Simulation summary

Calculations on Pd2Pt2Sn (C2/m, #12) with DFT (r2SCAN) yield a ħω_p of 5.50 eV, a vF,rms of 5.80 ×10⁵ m/s, an electrical resistivity times electron MFP of 10.4 ×10⁻¹⁶ Ω m², a minimum plasma frequency of 5.25 eV, a largest intraband plasma frequency of 5.78 eV and a ρλ product along the best axis of 9.55 ×10⁻¹⁶ Ω m².
With DFT (r2SCAN), we obtain for CaPt4Sb3Sr2 (P-4m2, #115) a ħω_p of 3.61 eV, a vF,rms of 5.12 ×10⁵ m/s, an electrical resistivity times electron MFP of 20.5 ×10⁻¹⁶ Ω m², a minimum plasma frequency of 3.39 eV, a largest intraband plasma frequency of 3.71 eV and a ρλ product along the best axis of 18.2 ×10⁻¹⁶ Ω m².
With DFT (r2SCAN), we obtain for AgMg6Pd10 (P-31m, #162) a ħω_p of 4.98 eV, a vF,rms of 8.14 ×10⁵ m/s, an electrical resistivity times electron MFP of 16.7 ×10⁻¹⁶ Ω m², a minimum plasma frequency of 4.55 eV, a largest intraband plasma frequency of 5.19 eV and a ρλ product along the best axis of 15.6 ×10⁻¹⁶ Ω m².
Calculations on Cu3NiRh (Cc, #9) with DFT (r2SCAN) yield a ħω_p of 3.19 eV, a vF,rms of 2.52 ×10⁵ m/s, an electrical resistivity times electron MFP of 14.7 ×10⁻¹⁶ Ω m², a minimum plasma frequency of 2.69 eV, a largest intraband plasma frequency of 3.53 eV and a ρλ product along the best axis of 12.5 ×10⁻¹⁶ Ω m².
Calculations on AuC2SSc4 (P-6m2, #187) with DFT (r2SCAN) yield a ħω_p of 2.43 eV, a vF,rms of 3.67 ×10⁵ m/s, an electrical resistivity times electron MFP of 32.9 ×10⁻¹⁶ Ω m², a minimum plasma frequency of 1.01 eV, a largest intraband plasma frequency of 2.89 eV and a ρλ product along the best axis of 23.5 ×10⁻¹⁶ Ω m².
Calculations on Ge2LaPt3 (C2/m, #12) with DFT (r2SCAN) yield a ħω_p of 2.58 eV, a vF,rms of 2.93 ×10⁵ m/s, an electrical resistivity times electron MFP of 24.6 ×10⁻¹⁶ Ω m², a minimum plasma frequency of 2.09 eV, a largest intraband plasma frequency of 3.05 eV and a ρλ product along the best axis of 18.9 ×10⁻¹⁶ Ω m².
With DFT (r2SCAN), we obtain for Cr4Mn2N3Zn3 (C2/c, #15) a ħω_p of 2.09 eV, a vF,rms of 2.61 ×10⁵ m/s, an electrical resistivity times electron MFP of 36.9 ×10⁻¹⁶ Ω m², a minimum plasma frequency of 0.41 eV, a largest intraband plasma frequency of 2.58 eV and a ρλ product along the best axis of 24.9 ×10⁻¹⁶ Ω m².
With r2SCAN+rVV10, we obtain for Ca2In4Bi3 (C2/m) a ħω_p of 4.36 eV, a vF,rms of 6.63 ×10⁵ m/s, an electrical resistivity times electron MFP of 18.4 ×10⁻¹⁶ Ω m², a minimum plasma frequency of 3.57 eV, a largest intraband plasma frequency of 5.12 eV and a ρλ product along the best axis of 14.3 ×10⁻¹⁶ Ω m².
With DFT (r2SCAN), we obtain for orthorhombic chromium monoboride a ħω_p of 3.50 eV, a vF,rms of 2.72 ×10⁵ m/s, an electrical resistivity times electron MFP of 12.0 ×10⁻¹⁶ Ω m², a minimum plasma frequency of 3.42 eV, a largest intraband plasma frequency of 3.56 eV and a ρλ product along the best axis of 11.2 ×10⁻¹⁶ Ω m².
With DFT (r2SCAN), we obtain for Nb3PdCu (I4mm) a ħω_p of 4.33 eV, a vF,rms of 4.34 ×10⁵ m/s, an electrical resistivity times electron MFP of 12.8 ×10⁻¹⁶ Ω m², a minimum plasma frequency of 3.14 eV, a largest intraband plasma frequency of 4.81 eV and a ρλ product along the best axis of 10.1 ×10⁻¹⁶ Ω m².
With DFT (r2SCAN), we obtain for GePt2Sc (Cmcm, #63) a ħω_p of 3.76 eV, a vF,rms of 5.66 ×10⁵ m/s, an electrical resistivity times electron MFP of 20.9 ×10⁻¹⁶ Ω m², a minimum plasma frequency of 2.30 eV, a largest intraband plasma frequency of 5.08 eV and a ρλ product along the best axis of 12.2 ×10⁻¹⁶ Ω m².
Calculations on Cu3Ni2Pt4 (C2/m, #12) with DFT (r2SCAN) yield a ħω_p of 4.62 eV, a vF,rms of 4.09 ×10⁵ m/s, an electrical resistivity times electron MFP of 12.2 ×10⁻¹⁶ Ω m², a minimum plasma frequency of 4.35 eV, a largest intraband plasma frequency of 5.01 eV and a ρλ product along the best axis of 9.80 ×10⁻¹⁶ Ω m².